Computed values

Crystal	Space group	Functional	Remark	Alloy formation enthalpy from the C2/m parent compounds Ga2Se5 and Ga2S5 [meV per atom]
monoclinic Ga2Se2S3	C2/m	MACE-MPA-0+D3(BJ) (machine-learned potential)	doubtful: the cell and its end members may not have kept one structure	0.319